Simulation summary

[r2SCAN] CsSbTeO6 (space group P312, No. 149): unit-cell volume = 164.1 Å³, number of atoms in the cell = 9
[rMS-RPBEl] InGaAsBi (space group P3m1, No. 156): unit-cell volume = 123.4 Å³, number of formula units Z = 1, volume per atom = 30.84 Å³
[r2SCAN+U] ZrMnO3 (space group R3c, No. 161): unit-cell volume (hexagonal axes, 30 atoms) = 366.6 Å³
[GFN1-xTB (tight binding)] InB3N4 (space group P-4m2, No. 115): unit-cell volume (Z = 1) = 67.20 Å³
[PBE] GaEu3O (space group Pm-3m, No. 221): unit-cell volume (5 atoms) = 121.4 Å³
[r2SCAN] AlGa2B2P5 (space group R3m, No. 160): unit-cell volume (hexagonal axes, 30 atoms) = 503.9 Å³
[PBE] Pb5Ge2Si5 (space group P3m1): unit-cell volume = 341.2 Å³, number of formula units Z = 1
[PET-OMat-S (machine-learned potential)] RhCoRu6Sc8 (space group Cmmm, No. 65): unit-cell volume (Z = 2) = 525.7 Å³
[r2SCAN+U] MnPbO2 (space group Pnma, No. 62): unit-cell volume (16 atoms) = 279.5 Å³, volume per atom = 17.47 Å³
[r2SCAN] B1 scandium nitride: unit-cell volume = 91.63 Å³, number of formula units Z = 4, volume per atom = 11.45 Å³
[r2SCAN] MnCuRbTeS (space group C2221, No. 20) (remark: not the ground state): unit-cell volume (20 atoms) = 520.3 Å³
[HSE06+D3] o-lithium borohydride: unit-cell volume = 188.4 Å³, number of atoms in the cell = 24
[PBEsol] Zn2CdMgTeS3 (space group Cm, No. 8): unit-cell volume = 375.1 Å³, number of atoms in the cell = 16, volume per atom = 23.44 Å³
[r2SCAN+D3(BJ)] VSCl (space group C2/m): unit-cell volume = 218.8 Å³, number of atoms in the cell = 12, volume per atom = 18.23 Å³
[WC] ZrSi2 (zirconium disilicide) (space group I4/mmm, No. 139): unit-cell volume (Z = 2) = 97.86 Å³, volume per atom = 16.31 Å³
[r2SCAN+rVV10] Ni2BeBi (space group P4/nmm): unit-cell volume (8 atoms) = 119.4 Å³
[r2SCAN] MgHfO3 (magnesium hafnate) (space group R-3, No. 148): unit-cell volume (hexagonal axes, 30 atoms) = 343.9 Å³, volume per atom = 11.46 Å³
[r2SCAN] Au3Sr2As (space group Imm2, No. 44): unit-cell volume (Z = 2) = 301.2 Å³
[r2SCAN] Co2SiO4 (cobalt orthosilicate) (space group I-42d, No. 122): unit-cell volume (28 atoms) = 318.1 Å³, volume per atom = 11.36 Å³
[PBEsol] Bi2Ba2O2Te3 (space group C2/m, No. 12): unit-cell volume (Z = 2) = 527.4 Å³, volume per atom = 29.30 Å³
[LDA] zinc-blende BeS (space group F-43m): unit-cell volume = 110.9 Å³, number of atoms in the cell = 8
[PBEsol] TaVS5 (space group I4mm): unit-cell volume (14 atoms) = 434.7 Å³, volume per atom = 31.05 Å³
[r2SCAN] WIr7N16 (space group P1, No. 1): unit-cell volume = 222.5 Å³, number of formula units Z = 1
[r2SCAN] rock-salt HfN (space group Fm-3m): unit-cell volume (Z = 4) = 91.82 Å³
[r2SCAN] Al2Ga6PAs7 (space group Cm): unit-cell volume (32 atoms) = 723.3 Å³, volume per atom = 22.60 Å³
[MS2] Dy2Ba3P4S16 (space group Pbcn, No. 60): unit-cell volume (Z = 4) = 2530 Å³, volume per atom = 25.30 Å³
[PET-OMAD-S (machine-learned potential)] PtSiS (space group Pca21): unit-cell volume (12 atoms) = 191.7 Å³
[PET-OMat-S (machine-learned potential)] WRuRhAl (space group P4mm): unit-cell volume (Z = 1) = 57.05 Å³
[r2SCAN+rVV10] KHf3N4 (space group R-3m): unit-cell volume (hexagonal axes, 24 atoms) = 315.4 Å³, volume per atom = 13.14 Å³
[r2SCAN] Ti4Ni4Ge7 (space group I4/mmm): unit-cell volume (Z = 4) = 838.2 Å³, volume per atom = 13.97 Å³
[RPBE] α-CoI2 (space group P-3m1) (remark: it relaxed far from the starting structure): unit-cell volume = 124.6 Å³, number of formula units Z = 1
[PBE] Sn2Cu2AgPd3 (space group Pm, No. 6): unit-cell volume (Z = 1) = 130.8 Å³